## YScHf2P4 (P2/m, No. 10)
DFT-r2SCAN results
λ_dip (reflectance): 670 nm
dip reflectivity R_dip: 29 %

## Bi12TiO20 (I23), interstitial H
r2SCAN with HSE06 band edges results
ε(+/-) − Ev: 2.85 eV
Ec − ε(+/-): 0.67 eV

## FeScTaO5 (P-1, No. 2)
r2SCAN+U results
calculated direct band gap: 2.66 eV

## Zr3Se2Te4 (P-3m1, No. 164)
rVV10 results
lowest q = 0 optical phonon frequency ν_opt (minus sign if imaginary): 21.18 cm⁻¹